First-principles data

potassium erbium sulfide KErS2 in R-3m, no. 166; r²SCAN+rVV10; vibrational entropy (50 K): 12.8 J/(mol K); vibrational entropy (100 K): 42.8 J/(mol K); vibrational entropy (200 K): 94.8 J/(mol K); vibrational entropy (298 K): 130.8 J/(mol K); vibrational entropy (600 K): 198.0 J/(mol K); vibrational entropy (1000 K): 248.4 J/(mol K)
molybdenum dinitride (MoN2) in P-6m2, no. 187; harmonic phonons in HSE06 (as a correction to r²SCAN's); vibrational entropy at 298 K by HSE06: 29.1 J/(mol K); harmonic heat capacity at 298 K by HSE06: 42.6 J/(mol K); ratio of the lowest phonon gap's upper edge to its lower (1 if there is no gap) by HSE06: 1.29; highest phonon at Γ without the LO shift by HSE06: 1161 cm⁻¹; most imaginary phonon (negative, or 0 if there is none) by HSE06: 0 cm⁻¹; lowest optical phonon at Γ (negative if imaginary) by HSE06: 598 cm⁻¹
Pa2ClF8 in C2/m, no. 12; r2SCAN; energy above hull: 99 meV/atom; cohesive energy: 5.73 eV/atom; states at Fermi level: 0.46 per eV per atom; unenhanced Sommerfeld coefficient: 11.9 mJ/(mol K²); density: 4.82 g/cm³; formation energy with spin-orbit coupling: -3.826 eV/atom
intermetallic TaNb2W3 in P4/mmm, no. 123; PBEsol+DMFT; electronic heat capacity coefficient γ: 9.378 mJ/(mol K²)
YScGaGe in Amm2; r2SCAN; energy above hull: 53 meV/atom; cohesive energy: 4.56 eV/atom; states at Fermi level: 0.40 per eV per atom; unenhanced Sommerfeld coefficient: 3.76 mJ/(mol K²); density: 5.36 g/cm³
stannite copper cadmium germanium selenide (Cu2CdGeSe4); PET-OMAD-S (machine-learned potential); lowest optical phonon at the zone centre (negative if imaginary): 47.32 cm⁻¹; mean linear thermal expansion coefficient at 300 K: 8.435 10⁻⁶/K; mean Grüneisen parameter at 300 K: 0.910; heat capacity at constant pressure at 300 K: 191.60 J/(mol K); entropy at 298.15 K: 311.84 J/(mol K)
barium palladium bismuth arsenide BaPd4BiAs2 in P4/mmm, no. 123; r2SCAN; energy above hull: 90 meV/atom; cohesive energy: 3.88 eV/atom; states at Fermi level: 0.53 per eV per atom; unenhanced Sommerfeld coefficient: 10.00 mJ/(mol K²); density: 8.57 g/cm³; formation energy with spin-orbit coupling: -0.546 eV/atom
intermetallic Ti2Fe3Zn in P6_3/mmc, no. 194; r2SCAN; energy above hull: 67 meV/atom; cohesive energy: 4.31 eV/atom; states at Fermi level: 0.72 per eV per atom; unenhanced Sommerfeld coefficient: 10.20 mJ/(mol K²); density: 6.78 g/cm³
magnesium niobium boride MgNb2B6 in P6/mmm, no. 191; PBEsol+DMFT; electronic heat capacity coefficient γ: 4.122 mJ/(mol K²)
Ni5Rh6Pt in Cmmm; r2SCAN; energy above hull: 54 meV/atom; cohesive energy: 5.11 eV/atom; states at Fermi level: 1.12 per eV per atom; unenhanced Sommerfeld coefficient: 31.7 mJ/(mol K²); density: 11.93 g/cm³; formation energy with spin-orbit coupling: 0.022 eV/atom
barium platinum sulfide Ba6PtS5 in C2/m, no. 12; r²SCAN+rVV10; isochoric heat capacity (50 K): 134 J/(mol K); isochoric heat capacity (100 K): 228 J/(mol K); isochoric heat capacity (200 K): 277 J/(mol K); isochoric heat capacity (298 K): 289 J/(mol K); isochoric heat capacity (600 K): 296 J/(mol K); isochoric heat capacity (1000 K): 299 J/(mol K)
intermetallic Gd3Rh2Ag in P4/mmm, no. 123; r2SCAN; energy above hull: 0.0 meV/atom; cohesive energy: 4.91 eV/atom; states at Fermi level: 0.60 per eV per atom; unenhanced Sommerfeld coefficient: 8.52 mJ/(mol K²); density: 9.98 g/cm³
intermetallic FeAl2 in Fddd, no. 70; r2SCAN; vibrational entropy (50 K): 1.8 J/(mol K); vibrational entropy (100 K): 12.3 J/(mol K); vibrational entropy (200 K): 40.5 J/(mol K); vibrational entropy (298 K): 63.9 J/(mol K); vibrational entropy (600 K): 111.9 J/(mol K); vibrational entropy (1000 K): 149.1 J/(mol K)
ordered YSe0.25S0.75 in Pm-3m, no. 221; r2SCAN; energy above hull: 31 meV/atom; cohesive energy: 5.66 eV/atom; states at Fermi level: 0.46 per eV per atom; unenhanced Sommerfeld coefficient: 2.14 mJ/(mol K²); density: 5.05 g/cm³
intermetallic Pd5In2Al in Pbam, no. 55; r2SCAN; energy above hull: 4 meV/atom; cohesive energy: 4.28 eV/atom; states at Fermi level: 0.35 per eV per atom; unenhanced Sommerfeld coefficient: 6.56 mJ/(mol K²); density: 10.28 g/cm³
intermetallic CrIr5 in P4/mmm, no. 123, (110) slab, 3.8 Å thick; PBEsol+DMFT; electronic heat capacity coefficient γ: 32.184 mJ/(mol K²)
zirconium molybdenum germanide ZrMoGe in Pnma, no. 62; PBEsol+DMFT; electronic heat capacity coefficient γ: 4.074 mJ/(mol K²)
scandium aluminum germanide Sc2AlGe2 in C2/m, no. 12; r2SCAN; energy above hull: 58 meV/atom; cohesive energy: 4.56 eV/atom; states at Fermi level: 0.33 per eV per atom; unenhanced Sommerfeld coefficient: 3.90 mJ/(mol K²); density: 4.73 g/cm³
intermetallic Mn2FeGa3 in Cmce, no. 64; r2SCAN; energy above hull: 6 meV/atom; cohesive energy: 3.47 eV/atom; states at Fermi level: 0.28 per eV per atom; unenhanced Sommerfeld coefficient: 3.90 mJ/(mol K²); density: 7.58 g/cm³
titanium platinum nitride Ti2PtN in Cmcm, no. 63; r2SCAN; energy above hull: 22 meV/atom; cohesive energy: 6.41 eV/atom; states at Fermi level: 0.46 per eV per atom; unenhanced Sommerfeld coefficient: 4.32 mJ/(mol K²); density: 10.02 g/cm³; formation energy with spin-orbit coupling: -1.452 eV/atom
Sc2TiZnN in P4/mmm; PBEsol+DMFT; electronic heat capacity coefficient γ: 6.300 mJ/(mol K²)
MnCo3 in P63/mmc; PBEsol+DMFT; electronic heat capacity coefficient γ: 34.516 mJ/(mol K²)
intermetallic Pd2Pt3Cu4 in C2/m, no. 12; r2SCAN; energy above hull: 28 meV/atom; cohesive energy: 4.66 eV/atom; states at Fermi level: 0.71 per eV per atom; unenhanced Sommerfeld coefficient: 15.12 mJ/(mol K²); density: 14.24 g/cm³; formation energy with spin-orbit coupling: -0.120 eV/atom
RhPtNiGa in F-43m, +2.25% biaxial strain in the (110) plane; PBEsol+DMFT; electronic heat capacity coefficient γ: 31.264 mJ/(mol K²)